Task: estimate the r²SCAN result for Ba2PdSn2 [C2/m].
Answer: resistivity times mean free path along worst axis 214 ×10⁻¹⁶ Ω m²

Task: estimate the r²SCAN result for La12MgNi5 [Immm].
Answer: resistivity times mean free path along worst axis 35.8 ×10⁻¹⁶ Ω m²

Task: estimate the r²SCAN result for Ag4GaAl2 [P3m1].
Answer: resistivity times mean free path along worst axis 18.7 ×10⁻¹⁶ Ω m²

Task: estimate the r²SCAN result for MgRhGa4 [Pmma].
Answer: resistivity times mean free path along worst axis 28.3 ×10⁻¹⁶ Ω m²